At the PBEsol level, Ca6NiSb2 (space group P-62m) shows a DOS near EF (about ±0.4 eV) of 0.602 states/eV per atom.
According to r2SCAN+rVV10, Nb₂Co₃Ir₃ intermetallic (space group Fmmm, orthorhombic) has a DOS near EF (about ±0.4 eV) of 0.635 states/eV per atom and a ΔH_mix relative to NbIr₃ (Pm3̄m) and NbCo₃ (Pm3̄m) of 13.90 meV per atom.
At the r²SCAN level, Ta₇Co₆ intermetallic (space group R3̄m, rhombohedral) (-1% isotropic strain within the (0001) plane) shows a DOS near EF (about ±0.4 eV) of 0.982 states/eV per atom, a strain energy Es of 4.179 meV per atom and a ⟨σ∥⟩ (tension positive) of -4.694 GPa.
At the r²SCAN level, a neutral native Sc interstitial (Scᵢ) in scandium palladium silicide (ScPd₅Si) (space group P4/mmm, tetragonal) (periodic cell with 28 atoms) shows a DOS near EF (about ±0.4 eV) of 0.173 states/eV per atom.
At the PBEsol level, Nb1 Ni4 Ru2 Si10 W1 (space group C2, monoclinic) (at p = 3 GPa) shows a DOS near EF (about ±0.4 eV) of 0.286 states/eV per atom.
At the HSE06 level, Hf6CN (space group P312) shows a DOS near EF (about ±0.4 eV) of 0.426 states/eV per atom.
According to mTASK, Hf at the W position (Hf_W) in Ta₃W intermetallic (space group P4/mmm, tetragonal) (site fraction 1/8) has a DOS near EF (about ±0.4 eV) of 0.994 states/eV per atom.
According to HISS, S substituting for P (3-fold site) in RhNiP (space group P31m) (1 in 9) has a DOS near EF (about ±0.4 eV) of 0.209 states/eV per atom.
According to N12, SnAg₃Au₃In₅ intermetallic (space group P3m1, trigonal) (remark: doubtful) has a DOS near EF (about ±0.4 eV) of 0.401 states/eV per atom.
According to HSE06, a neutral Zr-site vacancy (V_Zr) (site 3 of 3) in zirconium tantalum carbide (Zr₃Ta₅C₈) (space group Cm, monoclinic) (periodic cell with 48 atoms) has a DOS near EF (about ±0.4 eV) of 0.212 states/eV per atom.
According to r²SCAN, CsMnOsO6 (space group P-31m) has a DOS near EF (about ±0.4 eV) of 0.372 states/eV per atom, a spin polarisation of the electronic states near the Fermi level of 27.13 % and a maximum local spin moment of 2.205 Bohr magnetons.
According to r2SCAN+SOC, V₂NbRu intermetallic (space group P4/mmm, tetragonal) has a DOS near EF (about ±0.4 eV) of 0.627 states/eV per atom.